Simulation summary

1. tetragonal SrLa2S2F4 in I4/mmm, #139, holes: r2SCAN + SOC absolute Seebeck coefficient S(T = 600 K) at doping level N = 1e+18 cm⁻³ 683 μV K⁻¹, absolute Seebeck coefficient S(T = 600 K) at doping level N = 1e+19 cm⁻³ 485 μV K⁻¹, absolute Seebeck coefficient S(T = 600 K) at doping level N = 1e+20 cm⁻³ 295 μV K⁻¹, absolute Seebeck coefficient S(T = 600 K) at doping level N = 1e+21 cm⁻³ 152 μV K⁻¹
2. SbAsO4 in C2/c: r²SCAN formation energy -1.36 eV atom⁻¹
3. half-Heusler MnNiSb in F-43m, #216: r2SCAN+DMFT at 600 K with a fixed double counting percentage of magnetic-ion-derived states at the poorer edge of the DMFT gap Eg, reported as 0 if Eg is zero or set by a wide band 0.00 %
4. orthorhombic Y2Rh2PbSi (yttrium rhodium lead silicide) in Imma, #74: HSE theoretical band gap Eg 0.00 eV